HSE06 run on Rb2SeI4 in I4/mmm finished: volume of the unit cell = 681.9 Å³, number of formula units Z = 2
PBEsol run on monoclinic GeO2 in C2/m finished: cell volume (Z = 24) = 1546 Å³
PBEsol run on Sn5Si3 in P3m1 finished: unit cell volume = 228.3 Å³, number of atoms in the cell = 8, volume per atom = 28.54 Å³
r²SCAN+U run on trigonal Ba3In2NpO9 in P-3m1 finished: unit cell volume = 230.4 Å³, number of atoms in the cell = 15